DFT results

[r2SCAN] La8O8Te3Se (No. 123): mean atomic volume = 22.0 Å3/atom
[r2SCAN] NaPuO2 (No. 15): E_above_hull = 0.0 meV atom⁻¹, cohesive energy of the solid = 5.23 eV/atom, density = 8.32 g/cm3, DFT+SOC formation energy = -2.715 eV/atom
[r2SCAN] Ba3Sr4O7 (No. 71), uniaxial [001] strain of -1.2%: strain energy E_s = 0.999 meV atom⁻¹, stress along the uniaxial loading direction (positive for tension) = -1.414 GPa
[r²SCAN + spin-orbit coupling] AgZr2(PO4)3 (No. 167), free holes (remark: The holes are so heavy that they may hop rather than move in bands, which the calculation assumes): Seebeck coefficient α for a doping density of 1e+18/cm³ at 600 K = 775 μV/K, Seebeck coefficient α for a doping density of 1e+19/cm³ at 600 K = 577 μV/K, Seebeck coefficient α for a doping density of 1e+20/cm³ at 600 K = 379 μV/K, Seebeck coefficient α for a doping density of 1e+21/cm³ at 600 K = 184 μV/K
[r2SCAN] VNi6Cu2 (No. 189): colour parameter L* = 84, colour parameter a* = -1, CIE b* = 1, CIE 1976 a,b chroma = 1
[r²SCAN + spin-orbit coupling] ZrCoRhIn (No. 216): orbital moment of Co for c-axis magnetisation = 0.054 Bohr magnetons, local orbital moment on Co for spin quantisation along the a axis = 0.054 Bohr magnetons
[HSE06] K2PaCl4F2 (No. 12): magnitude of the largest Pa magnetic moment within atomic spheres = 0.76 Bohr magnetons
[r2SCAN] LiPu2F8 (No. 12): absolute value of the spin moment μ_S at the Pu site (SOC included) = 3.90 Bohr magnetons
[HSE06 + spin-orbit coupling] SrAu2P4 (Fddd): intrinsic c-axis thermopower at 300 K = -893 μV/K, intrinsic c-axis thermopower at 600 K = -558 μV/K, intrinsic c-axis thermopower at 900 K = -445 μV/K
[r²SCAN+U+rVV10] VWO5 (No. 85): maximum local magnetic moment = 0.69 Bohr magnetons, μ_0M_s = 0.00 T, energy gain of the FM state over the most stable alternative spin configuration = -5 meV per magnetic atom
[HSE06] In7P2As3Sb2 (No. 160), uniaxial [1-100] strain of -0.75%: calculated electronic band gap = 0.00 eV
[r2SCAN] Sr2TcH6 (No. 225): E_above_hull = 0.0 meV atom⁻¹, cohesive energy of the solid = 3.16 eV/atom, density = 4.08 g/cm3
[PBEsol, for the best-conducting or the mean polarisation] MgAl2Zr7N11 (No. 8), wavelength: 555, thickness: 200 (remark: above a zero of ε1 at 1.59 eV that is too damped to count): lowest plasmon excitation energy (polarization-averaged or polarized along the best-conducting direction) = 15.60 eV
[PBEsol] Cu3FeSe4 (No. 215): DOS within ~0.4 eV of E_F = 0.454 states/eV per atom, degree of spin polarisation around E_F = 60.14 %, largest single-site spin moment (m_max) = 2.630 Bohr magnetons, MCA energy (positive for easy-axis anisotropy) = 0.000 meV atom⁻¹, MCA energy density (+ easy axis, − easy plane) = 0.000 MJ/m³, μ_orb of the most magnetic element = 0.074 Bohr magnetons
[r²SCAN+U] La3MoO6 (No. 148), (21-34) slab, LaO-terminated, with LaO and O beneath: vertical relaxation of surface lanthanum (negative towards the centre of the slab) = -0.39 Å, vertical relaxation of surface oxygen (negative towards the centre of the slab) = -0.14 Å
[r2SCAN] BaSnGeO5 (No. 15): E_above_hull = 19 meV atom⁻¹, cohesive energy of the solid = 5.17 eV/atom, density = 5.87 g/cm3, DFT+SOC formation energy = -2.242 eV/atom
[r²SCAN+U] FrZnCrF6 (No. 74): NN Cr–F separation = 1.90 Å, NN Zn–F separation = 1.98 Å, NN Fr–F separation = 3.14 Å
[r2SCAN] CaYPd4Al2 (No. 187): mean atomic volume = 19.1 Å3/atom
[r²SCAN+rVV10] rock-salt CdO(100) covered by L12 VRh3(100) (remark: this method failed a lab check: work of separation): ideal work of separation = 2.76 J/m^2
[r2SCAN] Mg3PtAg2 (No. 164): density of states at the Fermi level with spin-orbit coupling = 0.31 per eV per atom
[r2SCAN] Hf4GeC2As (No. 187): single-crystal elastic constant C11 = 293 GPa, single-crystal elastic constant C12 = 86.2 GPa, single-crystal elastic constant C13 = 119 GPa, single-crystal elastic constant C33 = 310 GPa, single-crystal elastic constant C44 = 128 GPa
[r²SCAN + spin-orbit coupling] NaZn4As3 (No. 166), free holes (remark: The undoped crystal's own electrons and holes change the coefficient by 10 μV/K or more up to 10¹⁹ per cm³ at 600 K and up to 10²⁰ at 900 K, and the second set's often at heavier doping and lower temperature too. Those values, of which some even have their sign reversed, hang on the gap, and on giving electrons and holes the same relaxation time. r2SCAN usually makes a gap too narrow. HSE06 gives these bands a gap of 0.66 eV): Seebeck coefficient α for a doping density of 1e+18/cm³ at 600 K = -131 μV/K, Seebeck coefficient α for a doping density of 1e+19/cm³ at 600 K = 214 μV/K, Seebeck coefficient α for a doping density of 1e+20/cm³ at 600 K = 163 μV/K, Seebeck coefficient α for a doping density of 1e+21/cm³ at 600 K = 55 μV/K
[r2SCAN] amorphous Zr51Si29N20 (remark: a learned potential made the glass; this method failed its lab check): sum of electronic and vibrational thermal conductivities at 300 K = 3.45 W/m·K, electronic thermal conductivity at 300 K = 2.91 W/m·K, κ_lat at T = 300 K = 0.53 W/m·K
[r2SCAN] CaSc4Cu5 (No. 123): formation enthalpy = -0.21 eV/atom